Calculated properties

formula, space group, method, result
At1 Br5 La2, Pm, r2SCAN+rVV10, field gradient Vzz (At) 18.7 ×10²¹ V/m²; field gradient's asymmetry (At) 0.64
SrMg4Pd, Pmma, r2SCAN, field gradient Vzz (Sr) 2.79 ×10²¹ V/m²; field gradient's asymmetry (Sr) 0.61; quadrupole coupling size (Sr) 20.6 MHz; highest NQR line (Sr) 3.33 MHz; field gradient Vzz (Pd) -3.17 ×10²¹ V/m²; field gradient's asymmetry (Pd) 0.74
As1 Ga1 N2 Zr4, P6̄m2, r2SCAN, field gradient Vzz (Ga) -16.6 ×10²¹ V/m²; field gradient's asymmetry (Ga) 0.00; quadrupole coupling size (Ga) 68.8 MHz; highest NQR line (Ga) 34.4 MHz; field gradient Vzz (As) -1.05 ×10²¹ V/m²; field gradient's asymmetry (As) 0.00
CaNi4Zn8, I4/mmm, r2SCAN, field gradient Vzz (Ca) 2.30 ×10²¹ V/m²; field gradient's asymmetry (Ca) 0.00; quadrupole coupling size (Ca) 2.27 MHz; highest NQR line (Ca) 0.487 MHz; field gradient Vzz (Ni) -3.27 ×10²¹ V/m²; field gradient's asymmetry (Ni) 0.02
Cd1 Cl5 Cs1 Sn1, C2/c, r2SCAN+rVV10, field gradient Vzz (Sn) -9.37 ×10²¹ V/m²; field gradient's asymmetry (Sn) 0.19
F6 Ga1 Rb1 Sn1, P3, r2SCAN, field gradient Vzz (Rb) -1.11 ×10²¹ V/m²; field gradient's asymmetry (Rb) 0.00; quadrupole coupling size (Rb) 3.59 MHz; highest NQR line (Rb) 1.80 MHz; field gradient Vzz (Ga) 3.07 ×10²¹ V/m²; field gradient's asymmetry (Ga) 0.00
Ga2 In2 Mg7, C2/m, r2SCAN, field gradient Vzz (In) 6.97 ×10²¹ V/m²; field gradient's asymmetry (In) 0.26; quadrupole coupling size (In) 130 MHz; highest NQR line (In) 21.6 MHz; field gradient Vzz (Ga) -5.79 ×10²¹ V/m²; field gradient's asymmetry (Ga) 0.91
V5Mo6Al, Cmmm, r2SCAN, field gradient Vzz (Al) 0.65 ×10²¹ V/m²; field gradient's asymmetry (Al) 0.37; quadrupole coupling size (Al) 2.31 MHz; highest NQR line (Al) 0.677 MHz
F7 Na2 Rh1 Zn1, Imma, r2SCAN, field gradient Vzz (Zn) -3.80 ×10²¹ V/m²; field gradient's asymmetry (Zn) 0.19; quadrupole coupling size (Zn) 11.2 MHz; highest NQR line (Zn) 3.34 MHz; field gradient Vzz (Rh) -4.75 ×10²¹ V/m²; field gradient's asymmetry (Rh) 0.25
MFM-300(V(IV)) (C₁₆H₆O₁₀V₂), -, r2SCAN+rVV10, field gradient Vzz (V) 2.43 ×10²¹ V/m²; field gradient's asymmetry (V) 0.48; quadrupole coupling size (V) 3.06 MHz; highest NQR line (V) 0.639 MHz
Ge1 Ir2 Si1 Y1, P4/nmm, r2SCAN, field gradient Vzz (Si) -2.50 ×10²¹ V/m²; field gradient's asymmetry (Si) 0.00
Co1 Ga3 Sn2 Y3, P6̄2m, r2SCAN, field gradient Vzz (Y) -0.92 ×10²¹ V/m²; field gradient's asymmetry (Y) 0.84; field gradient Vzz (Co) 4.91 ×10²¹ V/m²; field gradient's asymmetry (Co) 0.00; quadrupole coupling size (Co) 49.8 MHz; highest NQR line (Co) 10.7 MHz
MgRh2IrO6, R3, r2SCAN, field gradient Vzz (Mg) 0.66 ×10²¹ V/m²; field gradient's asymmetry (Mg) 0.00; quadrupole coupling size (Mg) 3.17 MHz; highest NQR line (Mg) 0.952 MHz
Ac2 La1 Rb3 Te6, C2/m, r2SCAN+rVV10, field gradient Vzz (La) 1.47 ×10²¹ V/m²; field gradient's asymmetry (La) 0.02; quadrupole coupling size (La) 7.33 MHz; highest NQR line (La) 1.57 MHz; field gradient Vzz (Ac) 5.45 ×10²¹ V/m²; field gradient's asymmetry (Ac) 0.01
Br4 Na2 Pt1, I4/mmm, r2SCAN+rVV10, field gradient Vzz (Na) 0.006 ×10²¹ V/m²; field gradient's asymmetry (Na) 0.00; quadrupole coupling size (Na) 0.014 MHz; highest NQR line (Na) 0.007 MHz; field gradient Vzz (Br) 37.5 ×10²¹ V/m²; field gradient's asymmetry (Br) 0.05
Al2 La3 Mg1, P3̄m1, r2SCAN, field gradient Vzz (Mg) -0.05 ×10²¹ V/m²; field gradient's asymmetry (Mg) 0.00; quadrupole coupling size (Mg) 0.229 MHz; highest NQR line (Mg) 0.069 MHz
O4 Ti1 V1, Cmmm, r2SCAN+U, field gradient Vzz (Ti) 2.57 ×10²¹ V/m²; field gradient's asymmetry (Ti) 0.77; quadrupole coupling size (Ti) 15.4 MHz; highest NQR line (Ti) 3.08 MHz; field gradient Vzz (V) 9.21 ×10²¹ V/m²; field gradient's asymmetry (V) 0.21
Pd12 V1 Y3, P4/mmm, r2SCAN, field gradient Vzz (V) -1.09 ×10²¹ V/m²; field gradient's asymmetry (V) 0.00; quadrupole coupling size (V) 1.36 MHz; highest NQR line (V) 0.292 MHz
laurite (RuS₂), -, r2SCAN, field gradient Vzz (Ru) -4.58 ×10²¹ V/m²; field gradient's asymmetry (Ru) 0.00; quadrupole coupling size (Ru) 51.0 MHz; highest NQR line (Ru) 15.3 MHz; field gradient Vzz (S) 15.6 ×10²¹ V/m²; field gradient's asymmetry (S) 0.00
Co3 Y1 Zn2, P6/mmm, r2SCAN, field gradient Vzz (Zn) -9.06 ×10²¹ V/m²; field gradient's asymmetry (Zn) 0.00; quadrupole coupling size (Zn) 26.7 MHz; highest NQR line (Zn) 8.02 MHz
Ac1 Ag1 Mg1 Te3, P2₁/m, r2SCAN+rVV10, field gradient Vzz (Ag) 1.07 ×10²¹ V/m²; field gradient's asymmetry (Ag) 0.27; field gradient Vzz (Mg) -0.49 ×10²¹ V/m²; field gradient's asymmetry (Mg) 0.45; quadrupole coupling size (Mg) 2.36 MHz; highest NQR line (Mg) 0.681 MHz
BaCu2In, R-3m, r2SCAN, field gradient Vzz (Ba) -12.6 ×10²¹ V/m²; field gradient's asymmetry (Ba) 0.00; quadrupole coupling size (Ba) 71.7 MHz; highest NQR line (Ba) 35.8 MHz; field gradient Vzz (Cu) 6.08 ×10²¹ V/m²; field gradient's asymmetry (Cu) 0.00
Cr1 Ni15 Zn4, P4/mmm, r2SCAN, field gradient Vzz (Cr) 0.43 ×10²¹ V/m²; field gradient's asymmetry (Cr) 0.00; quadrupole coupling size (Cr) 1.57 MHz; highest NQR line (Cr) 0.783 MHz
Hg1 La1 Rb1 Te3, Cmcm, r2SCAN+rVV10, field gradient Vzz (Rb) 0.62 ×10²¹ V/m²; quadrupole coupling size (Rb) 1.99 MHz; highest NQR line (Rb) 1.01 MHz; field gradient Vzz (La) 4.79 ×10²¹ V/m²
Cs5 F6 Tl1, C2/m, r2SCAN, field gradient Vzz (Tl) -0.46 ×10²¹ V/m²; field gradient's asymmetry (Tl) 0.11
Ni1 Rh4 W3, I4/mmm, r2SCAN, field gradient Vzz (Ni) -1.18 ×10²¹ V/m²; field gradient's asymmetry (Ni) 0.00; quadrupole coupling size (Ni) 4.62 MHz; highest NQR line (Ni) 2.31 MHz; field gradient Vzz (Rh) -1.28 ×10²¹ V/m²; field gradient's asymmetry (Rh) 0.93
C₃₂H₃₀CoN₂O₁₀, P1̄, r2SCAN+rVV10, field gradient Vzz (N) -7.00 ×10²¹ V/m²; field gradient's asymmetry (N) 0.20; quadrupole coupling size (N) 3.46 MHz; highest NQR line (N) 2.77 MHz; field gradient Vzz (Co) 11.2 ×10²¹ V/m²; field gradient's asymmetry (Co) 0.56
Ni5 Rh2 W1, C2/m, r2SCAN, field gradient Vzz (W) 8.63 ×10²¹ V/m²; field gradient's asymmetry (W) 0.03; field gradient Vzz (Rh) -3.74 ×10²¹ V/m²; field gradient's asymmetry (Rh) 0.07
Ir1 Rh1 Sc1 Sn1, I4̄m2, r2SCAN, field gradient Vzz (Sn) 0.93 ×10²¹ V/m²; field gradient's asymmetry (Sn) 0.00
Al1 Si5 Y5, Cmcm, r2SCAN, field gradient Vzz (Al) -1.92 ×10²¹ V/m²; field gradient's asymmetry (Al) 0.03; quadrupole coupling size (Al) 6.80 MHz; highest NQR line (Al) 2.04 MHz
Ge1 Mg2 Rh2, P4/mbm, r2SCAN, field gradient Vzz (Mg) 1.84 ×10²¹ V/m²; field gradient's asymmetry (Mg) 0.56; quadrupole coupling size (Mg) 8.87 MHz; highest NQR line (Mg) 2.52 MHz; field gradient Vzz (Rh) 3.90 ×10²¹ V/m²; field gradient's asymmetry (Rh) 0.58
Cl6 Cu2 In1, C2/c, r2SCAN+U+rVV10, field gradient Vzz (Cu) 3.67 ×10²¹ V/m²; field gradient's asymmetry (Cu) 0.13; quadrupole coupling size (Cu) 19.5 MHz; highest NQR line (Cu) 9.80 MHz; field gradient Vzz (In) 0.84 ×10²¹ V/m²; field gradient's asymmetry (In) 0.13